crystal & space group & method & unit cell volume (4 atoms) [Å³] \\
\hline
Ni3N & Pm-3m & r²SCAN & 48.44 \\